Simulation summary

crystal	space group	theory	result
Y4Rh3Au	P4/mmm	r2SCAN	orbital-resolved DOS at EF for Y 4d (eV⁻¹ per Y atom) 0.45; orbital-resolved DOS at EF for Rh 4d (eV⁻¹ per Rh atom) 0.40; orbital-resolved DOS at EF for Au 5d (eV⁻¹ per Au atom) 0.093
SrAg2GaS4	I-42m	r2SCAN	orbital-resolved DOS at EF for Ag 4d (eV⁻¹ per Ag atom) 0.43; orbital-resolved DOS at EF for Sr 4d (eV⁻¹ per Sr atom) 0.065; orbital-resolved DOS at EF for Ga 4s (eV⁻¹ per Ga atom) 0.004; orbital-resolved DOS at EF for Ga 4p (eV⁻¹ per Ga atom) 0.041; orbital-resolved DOS at EF for S 3p (eV⁻¹ per S atom) 0.55
Zr5Co2Ir	I4/mcm	r2SCAN	orbital-resolved DOS at EF for Zr 4d (eV⁻¹ per Zr atom) 0.91; orbital-resolved DOS at EF for Co 3d (eV⁻¹ per Co atom) 0.65; orbital-resolved DOS at EF for Ir 5d (eV⁻¹ per Ir atom) 0.22
CsCu2Se2	I4/mmm	r2SCAN	orbital-resolved DOS at EF for Cu 3d (eV⁻¹ per Cu atom) 0.52; orbital-resolved DOS at EF for Se 4p (eV⁻¹ per Se atom) 0.73